Simulation summary

crystal & symmetry & method & remark & result \\
\hline
Be$_3$Y & #166 & DFT-r2SCAN & - & net magnetic moment 0.00 μB per formula unit \\
CeCuSe$_2$ & #14 & DFT-r2SCAN & the magnetic order is undecided & net magnetic moment 1.0 μB/formula unit \\
Fe3Cu2Zn8 & I-42m & DFT-PBE & another spin order may be lower & net magnetisation 2.50 μB per formula unit \\
BaGe$_3$O$_9$Si & #143 & DFT-HSE06 & - & total magnetic moment per formula unit 0.00 μ_B \\
CaLu$_2$O$_4$ & #62 & DFT-r2SCAN & - & net magnetisation 0.00 μB per formula unit \\
Fe$_3$MoO$_{12}$Sr$_4$ & #123 & r2SCAN+U & - & magnetic moment 4.0 μB/formula unit \\
Ag$_{16}$Be$_7$Ge$_8$S$_{32}$Zn & #82 & r2SCANh & - & magnetic moment per formula unit 0.00 μB \\
Co$_4$LiZr & #216 & DFT-PBE & - & magnetic moment 4.34 μB/formula unit \\